First-principles data

formula	space group	theory	bulk modulus [GPa]
NaAgTe	P63/mmc	SevenNet-l3i5 (machine-learned potential)	30
YScSi3Ge3	C2/m	PBEsol	91
MgRhPtAl	F-43m	r2SCAN	175
Ca5Sn4	C2/m	r2SCAN	39